DFT results

V2S5 [C2/c] was studied in HSE06 hybrid DFT (remark: another spin order may be lower), where its total magnetic moment equals 4.00 μB/formula unit. CrH3 [Pm-3m] was studied in DFT (PBEsol) (remark: another spin order may be lower), where its total magnetic moment equals 1.96 μB/formula unit. Li3Pd4Be16Si [P-43m] was studied in r2SCAN meta-GGA, where its total magnetic moment equals 0.00 μB/formula unit. Within r2SCAN meta-GGA, Ca3EuP2Br2 [Pm] (remark: another spin order may be lower) is found to have a total magnetic moment of 7.00 μB/formula unit. Fr3CeF6 [C2/m] was studied in r2SCAN+U, where its total magnetic moment equals 1.0 μB/formula unit. Within r2SCAN meta-GGA, Co8Rh15TiS32 [R3m] is found to have a total magnetic moment of 0.29 μB/formula unit. Cr3Mn4C3 [P63mc] was studied in DFT (PBE), where its total magnetic moment equals 0.00 μB/formula unit. SrFeO4 [I41/a] was studied in r2SCAN meta-GGA, where its total magnetic moment equals 0.00 μB/formula unit.